Computed values

C7H9Cl4Hg2NO (P-1) by r²SCAN+rVV10 => avg. Bader charge (N) -1.29 e, avg. Bader charge (H) 0.13 e, avg. Bader charge (Hg) 0.94 e, avg. Bader charge (C) 0.22 e, avg. Bader charge (O) -1.16 e, avg. Bader charge (Cl) -0.53 e
ordered TiTe1.5Se0.5 (Pm) by r²SCAN+rVV10 => avg. Bader charge (Ti) 1.53 e, avg. Bader charge (Te) -0.71 e, avg. Bader charge (Se) -0.95 e
GaTl2Br3 (Immm) by r²SCAN+rVV10 => avg. Bader charge (Tl) 0.66 e, avg. Bader charge (Ga) 0.67 e, avg. Bader charge (Br) -0.67 e
InZn5Ba2 (Cmcm) by r2SCAN => avg. Bader charge (Ba) 1.19 e, avg. Bader charge (Zn) -0.34 e, avg. Bader charge (In) -0.68 e
C4H8Cl3GaO (P21/m) by r²SCAN+rVV10 => avg. Bader charge (Ga) 1.72 e, avg. Bader charge (H) 0.06 e, avg. Bader charge (C) 0.19 e, avg. Bader charge (O) -1.12 e, avg. Bader charge (Cl) -0.60 e
Ti2GaAl6 (C2/m) by r2SCAN => avg. Bader charge (Ti) 0.95 e, avg. Bader charge (Ga) -1.01 e, avg. Bader charge (Al) -0.15 e
MnCo3Ge2 (P-3m1) by r2SCAN => avg. Bader charge (Mn) 0.62 e, avg. Bader charge (Co) -0.20 e, avg. Bader charge (Ge) -0.01 e
PdNi2Cr (P4/mmm) by r2SCAN => avg. Bader charge (Cr) 0.91 e, avg. Bader charge (Ni) -0.14 e, avg. Bader charge (Pd) -0.64 e
GaYCa (P63/mmc) by r2SCAN => avg. Bader charge (Ca) 1.20 e, avg. Bader charge (Y) 1.34 e, avg. Bader charge (Ga) -2.53 e
KBaAg2Te4 (I4mm) by r²SCAN+rVV10 => avg. Bader charge (K) 0.79 e, avg. Bader charge (Ag) 0.11 e, avg. Bader charge (Ba) 1.34 e, avg. Bader charge (Te) -0.59 e
SnIrZr6 (Pm-3) by r2SCAN => avg. Bader charge (Zr) 0.74 e, avg. Bader charge (Ir) -2.77 e, avg. Bader charge (Sn) -1.67 e
Li2PtI6 (R-3) by r²SCAN+rVV10 => avg. Bader charge (Li) 0.90 e, avg. Bader charge (Pt) 0.14 e, avg. Bader charge (I) -0.32 e
AgSrSbS3 (P21/m) by r2SCAN => avg. Bader charge (Ag) 0.29 e, avg. Bader charge (Sr) 1.55 e, avg. Bader charge (Sb) 1.29 e, avg. Bader charge (S) -1.04 e
Li3VO4 (Pnma) by r2SCAN => avg. Bader charge (Li) 0.90 e, avg. Bader charge (V) 2.26 e, avg. Bader charge (O) -1.24 e
NpB2 (P6/mmm) by r2SCAN => avg. Bader charge (Np) 1.20 e, avg. Bader charge (B) -0.60 e
Sn4IrLa2 (Amm2) by r2SCAN => avg. Bader charge (La) 1.47 e, avg. Bader charge (Ir) -1.50 e, avg. Bader charge (Sn) -0.36 e